Simulation summary

## iron cobalt aluminum germanide (Fe₂Co₄AlGe) in Amm2, #38
r²SCAN results
largest atomic moment: 3.06 μB
magnetisation: 1.39 T
size of the spin polarisation at Fermi level: 100 %
lead of parallel spins over the best other order: 153 meV per magnetic atom